DFT results

Formula & Symmetry & Method & Result \\
\hline
orthorhombic CsNiUSe3 & Cmcm & r²SCAN+rVV10 & energy above the hull (EAH) 0.0 meV/atom; atomisation energy per atom 4.60 eV/atom; density of states at the Fermi level 0.32 per eV per atom; γ_band 4.56 mJ/(mol K²); density 6.54 g/cc; DFT+SOC formation energy -1.299 eV/atom \\
monoclinic Au5Ge2Bi2 & C2/m & r2SCAN & energy above the hull (EAH) 113 meV/atom; atomisation energy per atom 3.16 eV/atom; density of states at the Fermi level 0.31 per eV per atom; γ_band 6.57 mJ/(mol K²); density 11.98 g/cc; DFT+SOC formation energy 0.112 eV/atom \\
orthorhombic CsLiAmO3 & Cmcm & r2SCAN & energy above the hull (EAH) 0.0 meV/atom; atomisation energy per atom 4.60 eV/atom; density of states at the Fermi level 0.30 per eV per atom; γ_band 4.26 mJ/(mol K²); density 6.96 g/cc; DFT+SOC formation energy -2.488 eV/atom \\
orthorhombic Ta3Ru4Zn & Pmmm & r2SCAN & energy above the hull (EAH) 34 meV/atom; atomisation energy per atom 6.75 eV/atom; density of states at the Fermi level 0.36 per eV per atom; γ_band 6.80 mJ/(mol K²); density 13.89 g/cc; DFT+SOC formation energy -0.438 eV/atom \\
tetragonal Zr8Cu & I4/mmm & r2SCAN & energy above the hull (EAH) 127 meV/atom; atomisation energy per atom 5.41 eV/atom; density of states at the Fermi level 1.27 per eV per atom; γ_band 26.82 mJ/(mol K²); density 6.69 g/cc \\
NiRhP & P4/nmm & r2SCAN & energy above the hull (EAH) 0.0 meV/atom; atomisation energy per atom 5.20 eV/atom; density of states at the Fermi level 0.12 per eV per atom; γ_band 0.81 mJ/(mol K²); density 9.00 g/cc \\
Zn17Ga2 & R-3m & r2SCAN & energy above the hull (EAH) 98 meV/atom; atomisation energy per atom 1.52 eV/atom; density of states at the Fermi level 0.27 per eV per atom; γ_band 12.2 mJ/(mol K²); density 7.00 g/cc \\
tetragonal Ca2Pd2Au5In & P4/mbm & r2SCAN & energy above the hull (EAH) 65 meV/atom; atomisation energy per atom 3.77 eV/atom; density of states at the Fermi level 0.29 per eV per atom; γ_band 6.8 mJ/(mol K²); density 11.68 g/cc; DFT+SOC formation energy -0.587 eV/atom \\
orthorhombic BaPdZn2Ga & Imm2 & r2SCAN & energy above the hull (EAH) 70 meV/atom; atomisation energy per atom 2.83 eV/atom; density of states at the Fermi level 0.42 per eV per atom; γ_band 4.95 mJ/(mol K²); density 6.79 g/cc \\
CeRh2Sn & Amm2 & r2SCAN & energy above the hull (EAH) 0.0 meV/atom; atomisation energy per atom 5.37 eV/atom; density of states at the Fermi level 0.36 per eV per atom; γ_band 3.40 mJ/(mol K²); density 9.99 g/cc; DFT+SOC formation energy -0.839 eV/atom \\
hexagonal SrHg2 & P6/mmm & r2SCAN & energy above the hull (EAH) 0.0 meV/atom; atomisation energy per atom 1.47 eV/atom; density of states at the Fermi level 0.54 per eV per atom; γ_band 3.81 mJ/(mol K²); density 9.45 g/cc; DFT+SOC formation energy -0.623 eV/atom \\
orthorhombic ZrNiP2 & Pnma & r2SCAN & energy above the hull (EAH) 84 meV/atom; atomisation energy per atom 5.25 eV/atom; density of states at the Fermi level 0.42 per eV per atom; γ_band 3.92 mJ/(mol K²); density 5.79 g/cc \\